{"formula": "Y3Pt4Ga2", "sg": "C2/m", "xc": "r2SCAN", "field gradient Vzz (Ga) [×10²¹ V/m²]": 10.4, "field gradient's asymmetry (Ga)": 0.14, "quadrupole coupling size (Ga) [MHz]": 43.2, "highest NQR line (Ga) [MHz]": 21.7}
{"formula": "Mg₂Ag₃Ga₄", "sg": "C2/m", "xc": "r2SCAN", "field gradient Vzz (Mg) [×10²¹ V/m²]": 0.16, "field gradient's asymmetry (Mg)": 0.57, "quadrupole coupling size (Mg) [MHz]": 0.752, "highest NQR line (Mg) [MHz]": 0.213}
{"formula": "K₂CdPb", "sg": "Cmcm", "xc": "r2SCAN", "field gradient Vzz (K) [×10²¹ V/m²]": -1.00, "field gradient's asymmetry (K)": 0.63, "quadrupole coupling size (K) [MHz]": 1.46, "highest NQR line (K) [MHz]": 0.776, "field gradient Vzz (Cd) [×10²¹ V/m²]": -22.1, "field gradient's asymmetry (Cd)": 0.20}
{"formula": "HfPd2Zn3", "sg": "P4mm", "xc": "r2SCAN", "field gradient Vzz (Hf) [×10²¹ V/m²]": 2.76, "field gradient's asymmetry (Hf)": 0.00, "quadrupole coupling size (Hf) [MHz]": 225, "highest NQR line (Hf) [MHz]": 48.1}
{"formula": "Ba₂NdRuO₆", "sg": "Fm3̄m", "xc": "r2SCAN", "field gradient Vzz (Ba) [×10²¹ V/m²]": 0.163, "field gradient's asymmetry (Ba)": 0.00, "quadrupole coupling size (Ba) [MHz]": 0.932, "highest NQR line (Ba) [MHz]": 0.466, "field gradient Vzz (Ru) [×10²¹ V/m²]": 0.026, "field gradient's asymmetry (Ru)": 0.00}
{"formula": "ZrTa₂Ru", "sg": "Immm", "xc": "r2SCAN", "field gradient Vzz (Zr) [×10²¹ V/m²]": 5.38, "field gradient's asymmetry (Zr)": 0.16, "quadrupole coupling size (Zr) [MHz]": 22.9, "highest NQR line (Zr) [MHz]": 6.83, "field gradient Vzz (Ta) [×10²¹ V/m²]": -9.93, "field gradient's asymmetry (Ta)": 0.68}
{"formula": "CuAu₆Ga₂", "sg": "C2/m", "xc": "r2SCAN", "field gradient Vzz (Cu) [×10²¹ V/m²]": -2.28, "field gradient's asymmetry (Cu)": 0.01, "quadrupole coupling size (Cu) [MHz]": 12.1, "highest NQR line (Cu) [MHz]": 6.06, "field gradient Vzz (Ga) [×10²¹ V/m²]": -3.76, "field gradient's asymmetry (Ga)": 0.78}
{"formula": "LiThPt₂Ga₂", "sg": "P3̄m1", "xc": "r2SCAN", "field gradient Vzz (Li) [×10²¹ V/m²]": 0.01, "field gradient Vzz (Th) [×10²¹ V/m²]": -13.1, "field gradient's asymmetry (Th)": 0.00, "quadrupole coupling size (Th) [MHz]": 981, "highest NQR line (Th) [MHz]": 294, "field gradient Vzz (Ga) [×10²¹ V/m²]": 6.24}